Within RPBE, δ-MoN (P63mc) is found to have a magnetic moment of 0.00 Bohr magnetons per atom.
BiPO₄ (No. 11) (at 600 K) was studied in r2SCAN, where its lattice thermal conductivity κL of an individual 100 nm crystallite along the a axis equals 1.4 W/m-K, its b-axis lattice thermal conductivity of a single 100 nm grain equals 1.4 W/m-K and its c-axis κph within one 100 nm crystallite equals 1.8 W/m-K.